First-principles data

When CsFeF₃ (P4/mmm) is calculated with DFT-r2SCAN, the magnetic moment is 0.00 μB per formula unit.
We ran DFT-HSE06 on β-Ga2O3 (C2/m) and found that its magnetic moment is 0.00 μB per formula unit.
When Bi₂Nb₃S₆ (P6₃/mcm) is calculated with DFT-r2SCAN, the magnetic moment is 0.00 μB per formula unit.
When SrHf₄₄B₉₀ (Cmmm) is calculated with DFT-r2SCAN, the magnetic moment is 0.00 μB per formula unit.
When CaThI₆ (P-31c) is calculated with r²SCAN+rVV10, the magnetic moment is 0.00 μB per formula unit.
We ran r²SCAN+U on LaUPu₂O₈ (Pmmm) and found that its magnetic moment is 0.00 μB per formula unit.
We ran HSEsol on Ca₇LaAg₁₆Te₁₆ (P-3m1) and found that its magnetic moment is 0.50 μB per formula unit.
When YMnGa (P4/nmm) is calculated with PW91 (remark: other calculations of this phase find no net moment), the magnetic moment is 2.33 μB per formula unit.
When HfB (C2/m) is calculated with DFT-PBE, the magnetic moment is 0.00 μB per formula unit.
We ran DFT-r2SCAN on K₅HfO₃N (P2₁/c) and found that its magnetic moment is 0.00 μB per formula unit.
We ran N12 on Co₆AgRu₂Al₆ (Fmmm) (remark: another spin order may be lower) and found that its magnetic moment is 6.82 μB per formula unit.
We ran DFT-r2SCAN on Sr₃Mn₂O₈ (R-3m) (remark: other calculations of this phase find no net moment) and found that its magnetic moment is 4.00 μB per formula unit.
When Th2COTe (I-4m2) is calculated with DFT-r2SCAN, the magnetic moment is 0.00 μB per formula unit.
We ran WC on MnCo₂Al₅ (I4/mmm) (remark: another spin order may be lower) and found that its magnetic moment is 1.82 μB per formula unit.
When NbCo₆Al₅ (Cmmm) is calculated with DFT-PBEsol (remark: other calculations of this phase find no net moment), the magnetic moment is 2.05 μB per formula unit.
We ran DFT-r2SCAN on Ga₁₂Si₃₆C₃₆AsN₁₁ (Cm) and found that its magnetic moment is 0.00 μB per formula unit.
When ScIBr (P2₁/m) is calculated with r²SCAN+rVV10, the magnetic moment is 0.00 μB per formula unit.
We ran DFT-r2SCAN on PbBO₃ (R-3) and found that its magnetic moment is 0.00 μB per formula unit.
We ran DFT-r2SCAN on Gd2S3-type Y₂O₃ (Pnma) and found that its magnetic moment is 0.00 μB per formula unit.
We ran DFT-r2SCAN on K₂CuSc₅Ta₂W₆O₃₂ (P2) and found that its magnetic moment is 0.00 μB per formula unit.
When SrPbZrOsO₆ (I-4) is calculated with DFT-PBEsol (remark: another spin order may be lower), the magnetic moment is 1.99 μB per formula unit.
When LuCuS₂ (Pnma) is calculated with DFT-r2SCAN, the magnetic moment is 0.00 μB per formula unit.
When TiVI₆ (P-31m) is calculated with DFT-PBE (remark: other calculations of this phase find no net moment), the magnetic moment is 2.50 μB per formula unit.
When Y₃Ag (Pnma) is calculated with DFT-r2SCAN, the magnetic moment is 0.00 μB per formula unit.